r2SCAN gives half-Heusler TaPtGa a powder SHG coefficient of 86.0 pm/V, a maximum SHG coefficient d for parallel pump and harmonic polarizations of 117 pm/V, a refraction index of 4.292 and a Miller coefficient of 0.016 pm/V.
r2SCAN gives BaGa2GeS6 in P1 a powder SHG coefficient of 12.9 pm/V, a maximum SHG coefficient d for parallel pump and harmonic polarizations of 19.8 pm/V and a Miller coefficient of 0.164 pm/V.